First-principles data

formula & space group & method & result \\
\hline
KHS & P21/m & SevenNet-l3i5 (machine-learned potential) & volume of the unit cell 144.8 Å³; number of formula units Z 2 \\
Ta2MoCo & Fm-3m & DFT-PBE & cell volume (Z = 4) 251.5 Å³ \\
IrSi & Pm-3m & DFT (r2SCAN) & cell volume (2 atoms) 26.61 Å³; volume per atom 13.31 Å³ \\
Mo$_{3}$Hg$_{2}$I$_{8}$ & P-1, no. 2 & r²SCAN+rVV10 & cell volume V (26 atoms) 891.8 Å³; volume per atom 34.30 Å³ \\
Y2Te4SO14 & P-1 & DFT (r2SCAN) & unit cell volume 606.9 Å³; number of atoms in the cell 42 \\
Rh$_{3}$IrRu$_{2}$Zr$_{2}$ & Fmmm, no. 69 & DFT-PBEsol & volume of the conventional unit cell 479.5 Å³; number of atoms in the cell 32 \\
OsBiSb & Pmn21 & vdW-DF-C09 & conventional cell volume 138.3 Å³; number of atoms in the cell 6; volume per atom 23.04 Å³ \\
TaYKRbO$_{5}$ & P4/nmm, no. 129 & DFT (r2SCAN) & unit cell volume (18 atoms) 293.4 Å³ \\
Pt$_{4}$GeSi$_{3}$ & Cmc2$_{1}$, no. 36 & PET-OMAD-S (machine-learned potential) & unit cell volume (32 atoms) 486.2 Å³; volume per atom 15.19 Å³ \\
Mg$_{3}$BN$_{3}$ & P6$_{3}$/m, no. 176 & PET-OMat-S (machine-learned potential) & volume of the conventional unit cell 144.8 Å³; number of formula units Z 2; volume per atom 10.34 Å³ \\
Ir$_{6}$RuFe & P4/mmm, no. 123 & DFT (r2SCAN) & volume of the conventional unit cell 111.4 Å³; number of atoms in the cell 8 \\
Ag$_{10}$ZrHf & I4/mmm, no. 139 & SCAN+rVV10 & cell volume 421.4 Å³; number of formula units Z 2; volume per atom 17.56 Å³ \\
Al4Ga & I4/m & MACE-MPA-0 (machine-learned potential) & volume of the unit cell (10 atoms) 166.6 Å³ \\
NiSrSi & P4/nmm, no. 129 & hybrid DFT (HSE06) & conventional cell volume (6 atoms) 142.2 Å³; volume per atom 23.71 Å³ \\
La2PtCdGe2 & P-6m2 & DFT-PBE & unit cell volume 149.4 Å³; number of atoms in the cell 6 \\
Ag$_{6}$BaF$_{12}$ & R-3m, no. 166 & DFT (r2SCAN) & unit cell volume (hexagonal axes) 831.1 Å³; number of atoms in the cell 57 \\
Li$_{2}$CrVP$_{2}$O$_{10}$H$_{2}$ & P-1, no. 2 & r²SCAN+U & cell volume (Z = 1) 173.2 Å³ \\
Sn$_{2}$Al$_{2}$Co & C2/m, no. 12 & DFT (r2SCAN) & conventional cell volume 378.4 Å³; number of atoms in the cell 20; volume per atom 18.92 Å³ \\
V5Se2 & I4/mmm & r²SCAN+D3(BJ) & unit cell volume (14 atoms) 212.2 Å³ \\
AlClBr$_{2}$ & P1, no. 1 & r²SCAN+D3(BJ) & unit cell volume (8 atoms) 205.3 Å³ \\
W$_{4}$Li$_{15}$O$_{20}$ & P-1, no. 2 & r²SCAN+U & unit cell volume (Z = 2) 717.6 Å³ \\
AlMn$_{2}$Ge & I4mm, no. 107 & PET-OMat-S (machine-learned potential) & volume of the conventional unit cell (Z = 2) 109.8 Å³ \\
Ru$_{4}$Nb$_{3}$Ge$_{4}$ & Immm, no. 71 & DFT (r2SCAN) & unit cell volume 343.8 Å³; number of atoms in the cell 22; volume per atom 15.63 Å³ \\
CaO2 & Immm & DFT-PBEsol & unit cell volume (Z = 2) 75.39 Å³ \\